DFT results

We ran HSE03 on D022 VAl3 and found that its calculated band gap is 0.0 eV.
When GaThTe3 (space group R-3) is calculated with HSE06 hybrid DFT, the calculated band gap is 1.5 eV.
We ran HSE06 with spin-orbit coupling on pyrochlore Bi2Sn2O7 (space group Fd-3m) and found that its calculated band gap is 3.4 eV. Experiment gives Bi2Sn2O7 (phase not stated) an optical gap of 2.79 eV (powder, direct-transition Tauc plot, UV-vis diffuse reflectance).
We ran G0W0 with spin-orbit coupling on Y2Bi12HfRuO24 (space group R-3, No. 148) and found that its calculated band gap is 1.7 eV.
We ran HSE06 hybrid DFT on Rb6CuSi2O8 (space group P-1, No. 2) and found that its calculated band gap is 3.8 eV.
We ran HSE06 hybrid DFT on LiCuSbO4 (space group Imma, No. 74) and found that its calculated band gap is 3.3 eV.
When BiZn2O2(PO4) (space group Pnma, No. 62) is calculated with r2SCAN+rVV10, the calculated band gap is 3.4 eV.
When AgSe2 (space group Pnnm, No. 58) is calculated with HSE06 hybrid DFT, the calculated band gap is 0.0 eV.